Crystal, Space group, Method, Remark, Result
HfSn2GeO8, P2/m, N12, -, volume of the conventional unit cell (Z = 1) 136.1 Å³
Al2OY4, #139, r2SCAN, -, volume of the conventional unit cell (14 atoms) 337.5 Å³
Au4In2Pd3Sb3, P3m1, PBE, -, volume of the conventional unit cell (12 atoms) 284.5 Å³
Ta2Ru2PtCo3, C2/m, PET-OMat-S (machine-learned potential), -, volume of the conventional unit cell (16 atoms) 220.1 Å³
LaSn2Ge2, P-3m1, BEEF-vdW, -, volume of the conventional unit cell (Z = 1) 139.4 Å³
OS3Tl2Y2, #6, r2SCAN, -, volume of the conventional unit cell 197.3 Å³; number of atoms in the cell 8
Lu6Te2S, C2/m, PET-MAD-S 1.6 (machine-learned potential), -, volume of the conventional unit cell (Z = 2) 490.5 Å³
CdKLiSe2, #156, PET-MAD-S 1.6 (machine-learned potential), -, volume of the conventional unit cell (5 atoms) 131.0 Å³; volume per atom 26.20 Å³
CsFeO2, #9, PBE+U, -, volume of the conventional unit cell 609.6 Å³; number of atoms in the cell 32
MoReS3Se, #10, rVV10, -, volume of the conventional unit cell 228.8 Å³; number of formula units Z 2; volume per atom 19.06 Å³
BaIr2Ga4Ge, I4/mcm, r2SCAN, -, volume of the conventional unit cell (32 atoms) 717.1 Å³
NbNi3Si4, #146, MACE-MPA-0 (machine-learned potential), -, "volume of the conventional unit cell (hexagonal axes, Z = 3) 304.0 Å³"
WAl, Fd-3m, vdW-DF3-opt1, -, volume of the conventional unit cell (Z = 8) 240.0 Å³; volume per atom 15.00 Å³
Pd4PtS, #12, PBEsol, -, volume of the conventional unit cell 173.4 Å³; number of atoms in the cell 12
ClRbSe3, #160, SevenNet-l3i5 (machine-learned potential), doubtful: it relaxed to a cell whose proportions differ from the given one's by over 8%, volume of the conventional unit cell (hexagonal axes) 516.7 Å³; number of formula units Z 3; volume per atom 34.45 Å³
FeO4SrY, #129, r²SCAN+U, -, volume of the conventional unit cell (14 atoms) 180.6 Å³
IrPt3, #221, PBEsol, -, volume of the conventional unit cell (4 atoms) 58.95 Å³
Ca2NNa, #164, r²SCAN+rVV10, -, volume of the conventional unit cell (4 atoms) 106.5 Å³
Pb4SnSe5, R-3m, PBE, -, "volume of the conventional unit cell (hexagonal axes, 30 atoms) 888.2 Å³"
HfO8Ti2V, #25, PBEsol, -, volume of the conventional unit cell (12 atoms) 118.2 Å³; volume per atom 9.851 Å³
B2 rubidium chloride, -, PET-OMAD-S (machine-learned potential), -, volume of the conventional unit cell (Z = 1) 58.71 Å³; volume per atom 29.36 Å³
NbPd4Ta3, #139, r2SCAN, -, volume of the conventional unit cell 256.9 Å³; number of atoms in the cell 16
Sc5GaN6, Pmmm, PET-OMAD-S (machine-learned potential), -, volume of the conventional unit cell 130.5 Å³; number of formula units Z 1
CrF2SeSn, #123, r2SCAN, -, volume of the conventional unit cell (Z = 1) 90.55 Å³; volume per atom 18.11 Å³